First-principles data

## beryllium nickel hafnium sulfide (BeNiHfS₄) [P3m1]
r2SCAN+rVV10 results
energy above competing phases: 40 meV/atom
cohesive energy: 5.20 eV/atom
states at Fermi level: 0.09 per eV per atom

## lanthanum silver selenide (La₅AgSe₈) [I4̄]
r2SCAN+rVV10 results
electron density of states mass: 0.81 m_e
effective density of conduction states at 300 K: 1.8e+19 per cm³
distance to the next conduction band: 0.21 eV
hole mass: 1.4 m_e
hole density of states mass: 3.1 m_e
effective density of valence states at 300 K: 1.4e+20 per cm³

## NaCl-type strontium selenide, native Se interstitial (Seᵢ)
r2SCAN+rVV10 with HSE06 band edges results
unpaired electrons (charge +2): 0.00
unpaired electrons (charge +1): 1
unpaired electrons (charge 0): 0.00
unpaired electrons (charge -2): 0.00

## Co2Si-type distrontium germanide
r2SCAN results
strongest infrared line: 90 cm-1
strongest infrared line's intensity: 176 km/mol
total infrared intensity: 803 km/mol
highest polar longitudinal frequency: 170 cm-1

## CaMg₆In₆ intermetallic [Immm]
r2SCAN results
interband ε2 (3 eV): 9.1
interband ε2 (5 eV): 1.8

## V₅S₈ (pentavanadium octasulfide) [C2/m], at T = 600 K
r2SCAN results
median free path (heat carriers): 20 nm
median speed (heat carriers): 3.4 km/s
median lifetime (heat carriers): 5.3 ps

## YPtZn2 [Cmcm]
r2SCAN results
formation energy: -0.78 eV per atom

## cesium bismuth telluride (Cs₈Bi₂Te) [Immm]
HSE06 results
theoretical band gap: 0.83 eV